Simulation summary

KMgBi (P4/nmm) by r2SCAN -> unit cell volume 201.9 Å³, number of formula units Z 2, volume per atom 33.65 Å³
C6H2B2Cl2S4 (P-1) by r2SCAN+D3(BJ) -> cell volume 284.1 Å³, number of atoms in the cell 16
ScPtZn11 (C2/m) by r2SCAN -> cell volume 387.1 Å³, number of formula units Z 2
CuPt-ordered In0.5Ga0.5P (R3m) by PBEsol -> volume of the unit cell (hexagonal axes) 272.4 Å³, number of atoms in the cell 12
PbGe7 (Pmm2) by GFN1-xTB (tight binding) -> volume of the unit cell (Z = 2) 420.1 Å³
Ag2PdO2 (Immm) by optB86b-vdW -> unit cell volume 136.3 Å³, number of formula units Z 2
ScPdAg (Cmcm) by BEEF-vdW -> unit cell volume (12 atoms) 220.2 Å³, volume per atom 18.35 Å³
Sc15Hf6Hg4Cd2B36 (C2/m) by r2SCANh -> unit cell volume (126 atoms) 1467 Å³
ordered PbZr0.5Ti0.5O3 (I4mm) by MACE-MPA-0 (machine-learned potential) -> cell volume V (20 atoms) 302.3 Å³
Cr2P (Fm-3m) by PBEsol -> volume of the unit cell 156.1 Å³, number of atoms in the cell 12
HfNi4Cu (F-43m) by optB86b-vdW -> volume of the unit cell (Z = 4) 294.8 Å³, volume per atom 12.28 Å³
Ta5VPtSb (Pmm2) by HSE06 -> cell volume 138.9 Å³, number of formula units Z 1
LaV3O9 (P21/m) by r2SCAN+D4 -> unit cell volume (Z = 2) 340.6 Å³
Ti6InSn (Pm-3) by PBEsol -> volume of the unit cell (Z = 1) 138.9 Å³
ordered Sn0.625Si0.375 (Amm2) by GFN1-xTB (tight binding) -> unit cell volume 458.2 Å³, number of atoms in the cell 16
Pd3CuAgSb (Pm) by PET-OMAD-S (machine-learned potential) -> unit cell volume (6 atoms) 92.11 Å³, volume per atom 15.35 Å³